crystal; symmetry; method; result
Ir2Cd3H12; P1; r2SCAN shifted to the HSE06 gap; "long-wavelength index of refraction 2.22; high-frequency dielectric constant 4.91; refractive index at 589 nm 2.29; double refraction at long wavelengths 0.056; Δn at 589 nm 0.065; Vd 24"
PbVOBr4; C2, No. 5; r2SCAN+U+rVV10 shifted to the HSE06 gap; "RI (589 nm, ⊥ bc plane) 2.33; index of refraction for b-polarized light (589 nm) 2.42; real part of the refractive index for E ∥ c at 589 nm 2.46"
Ta6MnFe5; Immm, No. 71; r2SCAN meta-GGA; "single-crystal elastic constant C44 81.5 GPa; single-crystal elastic constant C55 94.5 GPa; single-crystal elastic constant C66 81.7 GPa"
ordered Mg0.25Hg0.75As4; P21, No. 4; r2SCAN meta-GGA; "crystal density 6.03 g/cm3; energy relative to the most stable decomposition products 31 meV/atom; E_coh 2.50 eV/atom"